Simulation summary

When Ir(001) on a corundum-structured Al2O3(01−12) substrate is calculated with r2SCAN+rVV10, the interface spacing is 2.05 Å.
We ran r2SCAN+rVV10 on TiN(001) on Al2O3(100) (β-gallia structure) and found that its interface spacing is 2.91 Å.
We ran r2SCAN+rVV10 on La(001) on a La2O3(0001) substrate and found that its interface spacing is 2.29 Å.
When Ta(110) on a LaPO4(001) substrate is calculated with r2SCAN+rVV10, the interface spacing is 1.70 Å.